Simulation summary

## Rb2HgSnTe4 (I-42m), holes
HSE06 + spin-orbit coupling results
Seebeck coefficient at 600 K and a carrier concentration of 1e+18 cm⁻³: 635 μV K⁻¹
Seebeck coefficient at 600 K and a carrier concentration of 1e+19 cm⁻³: 438 μV K⁻¹
Seebeck coefficient at 600 K and a carrier concentration of 1e+20 cm⁻³: 249 μV K⁻¹
Seebeck coefficient at 600 K and a carrier concentration of 1e+21 cm⁻³: 86 μV K⁻¹

## ThSiS (I4/mmm), electrons
HSE06 + spin-orbit coupling results
Seebeck coefficient at 600 K and a carrier concentration of 1e+18 cm⁻³: 70 μV K⁻¹
Seebeck coefficient at 600 K and a carrier concentration of 1e+19 cm⁻³: 70 μV K⁻¹
Seebeck coefficient at 600 K and a carrier concentration of 1e+20 cm⁻³: 67 μV K⁻¹
Seebeck coefficient at 600 K and a carrier concentration of 1e+21 cm⁻³: -63 μV K⁻¹

## SrBiO2I (Cmcm), holes
HSE06 + spin-orbit coupling results
Seebeck coefficient at 600 K and a carrier concentration of 1e+18 cm⁻³: 766 μV K⁻¹
Seebeck coefficient at 600 K and a carrier concentration of 1e+19 cm⁻³: 567 μV K⁻¹
Seebeck coefficient at 600 K and a carrier concentration of 1e+20 cm⁻³: 370 μV K⁻¹
Seebeck coefficient at 600 K and a carrier concentration of 1e+21 cm⁻³: 179 μV K⁻¹

## BaSr3Zr4O12 (Pm), electrons as charge carriers
HSE06 + spin-orbit coupling results
Seebeck coefficient at 600 K and a carrier concentration of 1e+18 cm⁻³: -625 μV K⁻¹
Seebeck coefficient at 600 K and a carrier concentration of 1e+19 cm⁻³: -428 μV K⁻¹
Seebeck coefficient at 600 K and a carrier concentration of 1e+20 cm⁻³: -247 μV K⁻¹
Seebeck coefficient at 600 K and a carrier concentration of 1e+21 cm⁻³: -106 μV K⁻¹